At the r²SCAN level, Ra2GaPaO6 [Fm-3m] shows a total magnetic moment of 0.00 μB/formula unit.
According to r²SCAN, TlTa₂Ti [P4/nmm, no. 129] has a total spin moment of 0.00 μB/formula unit.